First-principles data

formula, symmetry, theory, result
CaScSi, "Pnma, #62", r2SCAN, cell volume 288.4 Å³; number of atoms in the cell 12; volume per atom 24.03 Å³
zinc-blende MgSe, F-43m, r2SCAN+rVV10, volume of the conventional unit cell 207.7 Å³; number of atoms in the cell 8
KCaI2Br, Cmcm, PET-OMat-S+D3(BJ) (machine-learned potential), unit-cell volume 729.8 Å³; number of atoms in the cell 20
InAl3N2P2, "P3m1, #156", MS2, unit cell volume 128.2 Å³; number of atoms in the cell 8; volume per atom 16.03 Å³
Ta2WGe3Si3, "C2, #5", PBEsol, unit cell volume (18 atoms) 265.2 Å³; volume per atom 14.73 Å³
PtGa, "P4/mmm, #123", r2SCAN, volume of the unit cell (2 atoms) 29.70 Å³
Eu2Mn5Al12, R-3m, PBE+U, "unit-cell volume (hexagonal axes, 57 atoms) 956.5 Å³"
Sn2Si5C, I-4, vdW-DF-cx, unit cell volume 324.5 Å³; number of atoms in the cell 16; volume per atom 20.28 Å³
ZrOs8B, P-31m, r2SCAN, volume of the unit cell 140.0 Å³; number of formula units Z 1
HfSnWSe6, "P1, #1", r2SCAN+rVV10, cell volume 1788 Å³; number of formula units Z 8
Ag2CuF6, "P2/m, #10", r2SCAN, conventional cell volume (Z = 2) 255.8 Å³
TiO, P-6m2, r2SCAN+U, cell volume 19.36 Å³; number of formula units Z 1
Ti2In3, "P4/m, #83", PBEsol, cell volume (10 atoms) 192.4 Å³
Sn2P2Te5, "P-3m1, #164", sX-LDA, conventional cell volume (9 atoms) 243.7 Å³
Cs2Mo2O7, "C2/c, #15", r2SCAN+U, volume of the unit cell 968.4 Å³; number of atoms in the cell 44; volume per atom 22.01 Å³
W2RhIr2B5, "Imm2, #44", r2SCAN, cell volume (20 atoms) 211.6 Å³; volume per atom 10.58 Å³
GaNbO4, "I-4, #82", r2SCAN, cell volume 299.1 Å³; number of atoms in the cell 12; volume per atom 24.93 Å³
Ni3Si, "Pm-3m, #221", AM05, cell volume (Z = 1) 41.25 Å³; volume per atom 10.31 Å³
Sn2SeCl2, P-3m1, r2SCAN+rVV10, unit cell volume 141.5 Å³; number of atoms in the cell 5
In6ClBr5, C2/m, r2SCAN, conventional cell volume (24 atoms) 736.5 Å³; volume per atom 30.69 Å³
TiN, "I4/mmm, #139", GFN1-xTB (tight binding), volume of the conventional unit cell (Z = 2) 36.66 Å³
alpha-MgSO4, -, r2SCAN, conventional cell volume 264.7 Å³; number of formula units Z 4
Ni2Ge, "P63/mmc, #194", PBE, unit cell volume (Z = 2) 71.70 Å³; volume per atom 11.95 Å³
Ba2SrSnO, "P4/mmm, #123", LC-ωPBE, unit cell volume 153.2 Å³; number of formula units Z 1